Computed values

compound & symmetry & method & result \\
\hline
rhombohedral copper(III) fluoride & R-3c & vdW-DF3-opt1 & volume of the conventional unit cell (hexagonal axes) 272.2 Å³; number of atoms in the cell 24 \\
tetragonal F4 I2 Mn1 Sr2 & I4/mmm & r2SCAN+rVV10 & volume of the conventional unit cell (18 atoms) 415.1 Å³; volume per atom 23.06 Å³ \\
hexagonal Mo3 S8 Tl1 V1 & P-6m2 & r2SCAN+rVV10 & volume of the conventional unit cell 283.5 Å³; number of atoms in the cell 13 \\
Sr2TiMoO6 & P4/mmm & MACE-MPA-0 (machine-learned potential) & volume of the conventional unit cell 129.1 Å³; number of atoms in the cell 10 \\